First-principles data

| crystal | functional | unit cell volume [Å³] | number of formula units Z | volume per atom [Å³] |
|---|---|---|---|---|
| 2H delafossite YCuO2 | BEEF-vdW | 126.9 | 2 | 15.86 |